With HSE06 with spin–orbit coupling, we obtain for hole carriers in BaAu2(SO4)4 (C2/m) (remark: The holes are so heavy that they may hop rather than move in bands, which the calculation assumes) a (PF/τ)_max (300 K) of 7.4 ×10¹⁰ W/(m K² s), a (PF/τ)_max (600 K) of 6.7 ×10¹⁰ W/(m K² s) and a (PF/τ)_max (900 K) of 5.9 ×10¹⁰ W/(m K² s). With r²SCAN with spin–orbit coupling, we obtain for holes in BeTe (F-43m) a (PF/τ)_max (300 K) of 5.6 ×10¹⁰ W/(m K² s), a (PF/τ)_max (600 K) of 16 ×10¹⁰ W/(m K² s) and a (PF/τ)_max (900 K) of 32 ×10¹⁰ W/(m K² s). With HSE06 with spin–orbit coupling, we obtain for conduction electrons in orthorhombic stannous fluoride a (PF/τ)_max (300 K) of 10 ×10¹⁰ W/(m K² s), a (PF/τ)_max (600 K) of 31 ×10¹⁰ W/(m K² s) and a (PF/τ)_max (900 K) of 53 ×10¹⁰ W/(m K² s). Calculations on holes in BaSrMgP2 (Cmc21) with r²SCAN with spin–orbit coupling yield a maximum power factor divided by relaxation time at 300 K with a Seebeck coefficient magnitude of at least 100 μV/K of 4.6 ×10¹⁰ W/(m K² s). Calculations on hole carriers in Ca6ZrS8 (Fm-3m) with r²SCAN with spin–orbit coupling yield a maximum power factor divided by relaxation time at 300 K with a Seebeck coefficient magnitude of at least 100 μV/K of 9.8 ×10¹⁰ W/(m K² s). With r²SCAN with spin–orbit coupling, we obtain for conduction electrons in K2Zr(BO3)2 (R-3m) a (PF/τ)_max (300 K) of 4.5 ×10¹⁰ W/(m K² s), a (PF/τ)_max (600 K) of 12 ×10¹⁰ W/(m K² s) and a (PF/τ)_max (900 K) of 19 ×10¹⁰ W/(m K² s). Calculations on conduction electrons in MgZnS2 (P-4m2) with r²SCAN with spin–orbit coupling yield a (PF/τ)_max (300 K) of 2.0 ×10¹⁰ W/(m K² s), a (PF/τ)_max (600 K) of 5.4 ×10¹⁰ W/(m K² s) and a (PF/τ)_max (900 K) of 9.8 ×10¹⁰ W/(m K² s). Calculations on conduction electrons in ZrSnO4 (I41/a) with r²SCAN with spin–orbit coupling yield a maximum power factor divided by relaxation time at 300 K with a Seebeck coefficient magnitude of at least 100 μV/K of 2.9 ×10¹⁰ W/(m K² s) and a maximum power factor divided by relaxation time at 600 K with a Seebeck coefficient magnitude of at least 100 μV/K of 7.9 ×10¹⁰ W/(m K² s). With HSE06 with spin–orbit coupling, we obtain for conduction electrons in filled skutterudite ThOs4As12 a (PF/τ)_max (300 K) of 24 ×10¹⁰ W/(m K² s), a (PF/τ)_max (600 K) of 44 ×10¹⁰ W/(m K² s) and a (PF/τ)_max (900 K) of 62 ×10¹⁰ W/(m K² s). Calculations on hole carriers in SnGeTe2 (R3m) with HSE06 with spin–orbit coupling yield a (PF/τ)_max (300 K) of 3.7 ×10¹⁰ W/(m K² s), a (PF/τ)_max (600 K) of 12 ×10¹⁰ W/(m K² s) and a (PF/τ)_max (900 K) of 20 ×10¹⁰ W/(m K² s). With HSE06 with spin–orbit coupling, we obtain for conduction electrons in SrCaGeS4 (P21/m) a (PF/τ)_max (300 K) of 10 ×10¹⁰ W/(m K² s), a (PF/τ)_max (600 K) of 25 ×10¹⁰ W/(m K² s) and a (PF/τ)_max (900 K) of 38 ×10¹⁰ W/(m K² s). Calculations on hole carriers in layered α-lithium aluminate with HSE06 with spin–orbit coupling yield a (PF/τ)_max (300 K) of 28 ×10¹⁰ W/(m K² s), a (PF/τ)_max (600 K) of 62 ×10¹⁰ W/(m K² s) and a (PF/τ)_max (900 K) of 90 ×10¹⁰ W/(m K² s). Calculations on hole carriers in SrZrGeO5 (C2/c) with r²SCAN with spin–orbit coupling yield a (PF/τ)_max (300 K) of 33 ×10¹⁰ W/(m K² s), a (PF/τ)_max (600 K) of 39 ×10¹⁰ W/(m K² s) and a (PF/τ)_max (900 K) of 39 ×10¹⁰ W/(m K² s). With r²SCAN with spin–orbit coupling, we obtain for holes in Hf2ZrN4 (Cmcm) (remark: The undoped crystal's own electrons and holes change the coefficient by 10 μV/K or more up to 10¹⁸ per cm³ at 300 K, up to 10¹⁹ at 600 K and up to 10²⁰ at 900 K, and the second set's often at heavier doping and lower temperature too. Those values, of which some even have their sign reversed, hang on the gap, and on giving electrons and holes the same relaxation time. r2SCAN usually makes a gap too narrow. HSE06 gives these bands a gap of 0.72 eV) a (PF/τ)_max (300 K) of 8.6 ×10¹⁰ W/(m K² s), a (PF/τ)_max (600 K) of 21 ×10¹⁰ W/(m K² s) and a (PF/τ)_max (900 K) of 36 ×10¹⁰ W/(m K² s). With r²SCAN with spin–orbit coupling, we obtain for hole carriers in CaCuN (P42/mmc) (remark: The undoped crystal's own electrons and holes change the coefficient by 10 μV/K or more up to 10¹⁹ per cm³ at 600 K and up to 10²⁰ at 900 K, and the second set's often at heavier doping and lower temperature too. Those values, of which some even have their sign reversed, hang on the gap, and on giving electrons and holes the same relaxation time. r2SCAN usually makes a gap too narrow. HSE06 gives these bands a gap of 1.36 eV) a (PF/τ)_max (300 K) of 54 ×10¹⁰ W/(m K² s), a (PF/τ)_max (600 K) of 95 ×10¹⁰ W/(m K² s) and a (PF/τ)_max (900 K) of 120 ×10¹⁰ W/(m K² s). With r²SCAN with spin–orbit coupling, we obtain for electrons in MgB9N (R-3m) a maximum power factor divided by relaxation time at 600 K with a Seebeck coefficient magnitude of at least 100 μV/K of 29 ×10¹⁰ W/(m K² s). With r²SCAN with spin–orbit coupling, we obtain for hole carriers in MgCdTe2 (P-4m2) a (PF/τ)_max (300 K) of 7.2 ×10¹⁰ W/(m K² s), a (PF/τ)_max (600 K) of 21 ×10¹⁰ W/(m K² s) and a (PF/τ)_max (900 K) of 40 ×10¹⁰ W/(m K² s). Calculations on conduction electrons in BaGe2P2 (P42mc) with HSE06 with spin–orbit coupling yield a maximum power factor divided by relaxation time at 300 K with a Seebeck coefficient magnitude of at least 100 μV/K of 13 ×10¹⁰ W/(m K² s). Calculations on hole carriers in zinc indium telluride (P-42m) with HSE06 with spin–orbit coupling yield a (PF/τ)_max (300 K) of 5.8 ×10¹⁰ W/(m K² s), a (PF/τ)_max (600 K) of 21 ×10¹⁰ W/(m K² s) and a (PF/τ)_max (900 K) of 41 ×10¹⁰ W/(m K² s). Calculations on hole carriers in PdP2O6 (Pmna) with r²SCAN with spin–orbit coupling (remark: The holes are so heavy that they may hop rather than move in bands, which the calculation assumes) yield a (PF/τ)_max (300 K) of 12 ×10¹⁰ W/(m K² s), a (PF/τ)_max (600 K) of 14 ×10¹⁰ W/(m K² s) and a (PF/τ)_max (900 K) of 13 ×10¹⁰ W/(m K² s). With r²SCAN with spin–orbit coupling, we obtain for conduction electrons in Ca2HfO4 (Pbam) a (PF/τ)_max (300 K) of 3.8 ×10¹⁰ W/(m K² s), a (PF/τ)_max (600 K) of 11 ×10¹⁰ W/(m K² s) and a (PF/τ)_max (900 K) of 20 ×10¹⁰ W/(m K² s). With r²SCAN with spin–orbit coupling, we obtain for holes in UB2O6 (C2/c) (remark: The holes are so heavy that they may hop rather than move in bands, which the calculation assumes) a (PF/τ)_max (300 K) of 7.8 ×10¹⁰ W/(m K² s), a (PF/τ)_max (600 K) of 15 ×10¹⁰ W/(m K² s) and a (PF/τ)_max (900 K) of 18 ×10¹⁰ W/(m K² s). Calculations on conduction electrons in paraelectric strontium bismuth tantalate (I4/mmm) with HSE06 with spin–orbit coupling yield a (PF/τ)_max (300 K) of 7.0 ×10¹⁰ W/(m K² s), a (PF/τ)_max (600 K) of 16 ×10¹⁰ W/(m K² s) and a (PF/τ)_max (900 K) of 25 ×10¹⁰ W/(m K² s). Calculations on conduction electrons in yttrium nitride (P63/mmc) with r²SCAN with spin–orbit coupling yield a (PF/τ)_max (300 K) of 5.9 ×10¹⁰ W/(m K² s), a (PF/τ)_max (600 K) of 16 ×10¹⁰ W/(m K² s) and a (PF/τ)_max (900 K) of 29 ×10¹⁰ W/(m K² s). With HSE06 with spin–orbit coupling, we obtain for conduction electrons in In2SeS2 (P-3m1) a (PF/τ)_max (300 K) of 7.4 ×10¹⁰ W/(m K² s), a (PF/τ)_max (600 K) of 20 ×10¹⁰ W/(m K² s) and a (PF/τ)_max (900 K) of 37 ×10¹⁰ W/(m K² s). Calculations on hole carriers in BaCaSiS4 (P21/m) with r²SCAN with spin–orbit coupling yield a (PF/τ)_max (300 K) of 9.8 ×10¹⁰ W/(m K² s), a (PF/τ)_max (600 K) of 20 ×10¹⁰ W/(m K² s) and a (PF/τ)_max (900 K) of 30 ×10¹⁰ W/(m K² s). Calculations on hole carriers in BiAs2S4 (P1) with r²SCAN with spin–orbit coupling (remark: The undoped crystal's own electrons and holes change the coefficient by 10 μV/K or more up to 10¹⁸ per cm³ at 900 K, and the second set's often at heavier doping and lower temperature too. Those values hang on the gap, and on giving electrons and holes the same relaxation time. r2SCAN usually makes a gap too narrow. HSE06 gives these bands a gap of 1.36 eV) yield a (PF/τ)_max (300 K) of 8.1 ×10¹⁰ W/(m K² s), a (PF/τ)_max (600 K) of 14 ×10¹⁰ W/(m K² s) and a (PF/τ)_max (900 K) of 15 ×10¹⁰ W/(m K² s). Calculations on hole carriers in dysprosium oxyfluoride (R-3m) with HSE yield a (PF/τ)_max (300 K) of 18 ×10¹⁰ W/(m K² s), a (PF/τ)_max (600 K) of 32 ×10¹⁰ W/(m K² s) and a (PF/τ)_max (900 K) of 39 ×10¹⁰ W/(m K² s). With r²SCAN with spin–orbit coupling, we obtain for electrons in LaPdBi (F-43m) (remark: The undoped crystal's own electrons and holes change the coefficient by 10 μV/K or more up to 10¹⁹ per cm³ at 300 K, up to 10²⁰ at 600 K and up to 10²⁰ at 900 K, and the second set's often at heavier doping and lower temperature too. Those values, of which some even have their sign reversed, hang on the gap, and on giving electrons and holes the same relaxation time. HSE06 gives these bands a gap of 0.24 eV) a (PF/τ)_max (300 K) of 23 ×10¹⁰ W/(m K² s), a (PF/τ)_max (600 K) of 53 ×10¹⁰ W/(m K² s) and a (PF/τ)_max (900 K) of 85 ×10¹⁰ W/(m K² s). With r²SCAN with spin–orbit coupling, we obtain for conduction electrons in Cu2ZnSiTe3S (Cm) (remark: The undoped crystal's own electrons and holes change the coefficient by 10 μV/K or more up to 10¹⁸ per cm³ at 600 K and up to 10¹⁹ at 900 K, and the second set's often at heavier doping and lower temperature too. Those values hang on the gap, and on giving electrons and holes the same relaxation time. r2SCAN usually makes a gap too narrow. HSE06 gives these bands a gap of 1.02 eV) a (PF/τ)_max (300 K) of 4.4 ×10¹⁰ W/(m K² s), a (PF/τ)_max (600 K) of 16 ×10¹⁰ W/(m K² s) and a (PF/τ)_max (900 K) of 30 ×10¹⁰ W/(m K² s). Calculations on electrons in Sr3(BO3)As (P63/mmc) with HSE06 with spin–orbit coupling yield a maximum power factor divided by relaxation time at 300 K with a Seebeck coefficient magnitude of at least 100 μV/K of 2.1 ×10¹⁰ W/(m K² s). Calculations on hole carriers in AgCuZrTe3 (C2/m) with HSE06 with spin–orbit coupling yield a maximum power factor divided by relaxation time at 300 K with a Seebeck coefficient magnitude of at least 100 μV/K of 3.4 ×10¹⁰ W/(m K² s) and a maximum power factor divided by relaxation time at 600 K with a Seebeck coefficient magnitude of at least 100 μV/K of 12 ×10¹⁰ W/(m K² s).